r2SCAN + spin-orbit coupling predicts that HfZrTiPd4As4 [No. 6] (remark: The undoped crystal's own electrons and holes change the coefficient by 10 μV/K or more up to 10²⁰ per cm³ at 300 K, up to 10²¹ at 600 K and up to 10²¹ at 900 K, and the second set's often at heavier doping and lower temperature too. Those values hang on the overlap, and on giving electrons and holes the same relaxation time. r2SCAN can close a real gap. HSE06 gives these bands no gap) has a Seebeck coefficient along the most conductive principal axis at 300 K without doping of 13 μV K⁻¹, a Seebeck coefficient along the most conductive principal axis at 600 K without doping of 34 μV K⁻¹, a Seebeck coefficient along the most conductive principal axis at 900 K without doping of 49 μV K⁻¹, a Seebeck coefficient S of the undoped material at 300 K along the axis of second-highest conductivity of 4 μV K⁻¹, a Seebeck coefficient S of the undoped material at 600 K along the axis of second-highest conductivity of 8 μV K⁻¹ and a Seebeck coefficient S of the undoped material at 900 K along the axis of second-highest conductivity of 16 μV K⁻¹.